orthorhombic CrTa<sub>2</sub>O<sub>5</sub>N in Cmmm, no. 65 was studied in r²SCAN+U shifted to the HSE06 gap, where its refractive index at long wavelengths equals 2.39, its electronic permittivity equals 5.70, its refractive index at 589 nm equals 2.50, its birefringence at long wavelengths equals 0.315, its birefringence at 589 nm equals 0.370 and its Abbe number equals 16. Within r²SCAN shifted to the HSE06 gap, Ba2Bi2Si4O13 in C2/c is found to have a refractive index at long wavelengths of 1.85, an electronic permittivity of 3.41, a refractive index at 589 nm of 1.88, a birefringence at long wavelengths of 0.035, a birefringence at 589 nm of 0.037 and a Abbe number of 37. Within r²SCAN+rVV10 shifted to the HSE06 gap, C12H10ClN3O4 in P-1 is found to have a refractive index at long wavelengths of 1.84, an electronic permittivity of 3.39, a refractive index at 589 nm of 1.91, a birefringence at long wavelengths of 0.359, a birefringence at 589 nm of 0.415 and a Abbe number of 15. tetragonal Rb<sub>2</sub>KRhF<sub>6</sub> in I4/m, no. 87 was studied in r²SCAN shifted to the HSE06 gap, where its refractive index at long wavelengths equals 1.51, its electronic permittivity equals 2.27, its refractive index at 589 nm equals 1.52, its birefringence at long wavelengths equals 0.002, its birefringence at 589 nm equals 0.002 and its Abbe number equals 69. Within r²SCAN+rVV10 shifted to the HSE06 gap, tetragonal Pb<sub>2</sub>InI<sub>5</sub> in I4/mcm, no. 140 is found to have a refractive index at long wavelengths of 2.72, an electronic permittivity of 7.37, a refractive index at 589 nm of 3.01, a birefringence at long wavelengths of 0.062, a birefringence at 589 nm of 0.086 and an onset of direct absorption at 1 per μm of 2.83 eV. Within r²SCAN shifted to the HSE06 gap, monoclinic LaHfTa<sub>3</sub>O<sub>11</sub> in C2, no. 5 is found to have a refractive index at long wavelengths of 2.07, an electronic permittivity of 4.30, a refractive index at 589 nm of 2.12, a birefringence at long wavelengths of 0.012, a birefringence at 589 nm of 0.014 and a Abbe number of 33. orthorhombic CsU<sub>2</sub>O<sub>6</sub> in Imma, no. 74 was studied in r²SCAN+U shifted to the HSE06 gap, where its refractive index at long wavelengths equals 1.97, its electronic permittivity equals 3.87, its refractive index at 589 nm equals 2.03, its birefringence at long wavelengths equals 0.019, its birefringence at 589 nm equals 0.016 and its Abbe number equals 22. Within r²SCAN shifted to the HSE06 gap, trigonal ZnSiTeO<sub>6</sub> in P-31c, no. 163 is found to have a refractive index at long wavelengths of 1.88, an electronic permittivity of 3.53, a refractive index at 589 nm of 1.91, a birefringence at long wavelengths of 0.092, a birefringence at 589 nm of 0.096 and a Abbe number of 49.